DFT results

Hf2VN4 (Fd-3m) by DFT (r2SCAN) => conventional cell volume 672.0 Å³, number of atoms in the cell 56, volume per atom 12.00 Å³
Be3ZnSSe3 (R3m) by MACE-MPA-0+D3(BJ) (machine-learned potential) => unit-cell volume (hexagonal axes, Z = 3) 424.2 Å³, volume per atom 17.67 Å³